First-principles data

compound & space group & system & method & average isomer shift relative to CaSnO3 or SnO2 [mm/s] \\
\hline
NdMn6Sn6 & Immm & 119Sn Mössbauer effect & r²SCAN & 1.94 \\
AlSn4 & P2/c & 119Sn Mössbauer spectrum & r²SCAN & 2.64 \\
Ba2MgAg4Sn3 & P-4m2 & 119Sn Mössbauer effect & r²SCAN & 1.96 \\
EuSn3I8 & R-3m & 119Sn Mössbauer spectrum & r2SCAN+rVV10 & 4.06 \\